Simulation summary

compound & theory & remark & effective work function (EWF) [eV] & work function of the metal surface exposed by separating the interface [eV] & unrelaxed work of adhesion [J m-2] \\
\hline
Ni3Ru deposited on a-SiO2 & r2SCAN meta-GGA & a learned potential made the glass & 4.334 & 4.470 & 0.985 \\